DFT results

According to DFT (LDA), Mg4ZnSSe4 (P1) has a unit cell volume (10 atoms) of 245.1 Å³.